NiSiF6·6H2O (R-3); r2SCAN+U+rVV10; in-plane (ab) hole effective mass 10 m₀; hole effective mass along the c axis 16 m₀
C8H20Cu3N2O14P4 (P-1); r2SCAN+rVV10 shifted to the HSE06 gap; RI (long-wavelength limit) 1.64; electronic dielectric constant 2.69; refractive index n (λ = 589 nm) 1.66; long-wavelength birefringence 0.067; optical birefringence at 589 nm 0.079; reciprocal dispersive power 41
Ca3F7 (C2/m); r2SCAN shifted to the HSE06 gap; theoretical optical absorption onset relative to E_g 0.06 eV; direct-transition absorption onset at α = 10 × 10⁴ cm⁻¹ 3.23 eV; direct absorption coefficient at 589 nm 0.00 per μm; theoretical maximum power conversion efficiency of a 0.5 μm thick solar cell from direct absorption 2.7 %
AgPd (Fd-3m); EAM (force field); V/N 15.7 Å³ per atom
NiNdGe3 (Cmmm); r2SCAN; bulk modulus K 103 GPa
PbCd(SeO4)2 (R-3); r2SCAN shifted to the HSE06 gap; RI (long-wavelength limit) 1.92; electronic dielectric constant 3.67; refractive index n (λ = 589 nm) 1.95; long-wavelength birefringence 0.034; optical birefringence at 589 nm 0.037; reciprocal dispersive power 38
HgRb4Sb2 (R-3m); r2SCAN; lowest optical phonon frequency at Γ (imaginary shown as negative) 21.82 1/cm; average κ_L at 300 K 0.630 W/(m K); phonon thermal conductivity κ_ph in the plane normal to c at 300 K 0.655 W/(m K); lattice contribution to the c-axis thermal conductivity at 300 K 0.580 W/(m K); mean κ_lat of the monoisotopic crystal at T = 300 K 0.631 W/(m K)
Zn8Mg3Ca3 (Immm); r2SCAN; real part of the relative permittivity at 633 nm -19; imaginary relative permittivity (2nk) at 633 nm 16
Ba3AgAu (P-1); r2SCAN; mean Ba Bader volume 40.5 Å3; mean Ag Bader volume 40.0 Å3; mean Au Bader volume 46.9 Å3
potassium chromium trifluoride (KCrF3) (I4/mcm); r2SCAN+U; density 3.35 g/cm³
C12H24MnN10O10 (P-1); r2SCAN+rVV10 shifted to the HSE06 gap; RI (long-wavelength limit) 1.65; electronic dielectric constant 2.72; refractive index n (λ = 589 nm) 1.67; long-wavelength birefringence 0.300; optical birefringence at 589 nm 0.325; reciprocal dispersive power 40
Sn2AuMg8 (Immm); r2SCAN; maximum ρλ over the transport axes 27.0 ×10⁻¹⁶ Ω m²
aluminum nitride (AlN), interstitial iron (Fe_i); DD-RSH-CAM; zero-phonon line energy E_ZPL for capture of a hole by the defect with charge 0 5.55 eV; Franck–Condon relaxation energy on hole trapping by the 0 charge state 1.28 eV; mean energy of the phonons coupled to hole capture by a centre of charge 0 75 meV; Huang–Rhys factor S (lower bound, hole capture, q = 0) 17.0; classical hole capture barrier (q = 0) 3.58 eV; PL peak position for radiative hole capture by the 0 charge state 4.28 eV
AlIrOsTi (F-43m), gap: G0W0, wavelength: 365, period: 100, width: 30, height: 150; Meep, on r2SCAN with the gap of G0W0 from r2SCAN; wire-grid polarizer extinction ratio at 365 nm 49.9 dB; wire grid polarizer transmission (365 nm) 55 %
InRh3La2As4 (P-4m2); r2SCAN; occupation n_5d per La atom 2.1; band center ε_5d − E_F of occupied La states -2.99 eV; occupation n_4f per La atom 0.2; band center ε_4f − E_F of occupied La states -1.87 eV; occupation n_4d per Rh atom 8.3; band center ε_4d − E_F of occupied Rh states -2.75 eV
MgZnCaBa (F-43m); PBEsol; theoretical E_g 0.00 eV